Calculated properties

Within DFT-r2SCAN, HfGeAs (P4/nmm) is found to have a magnetic moment per formula unit of 0.00 μB.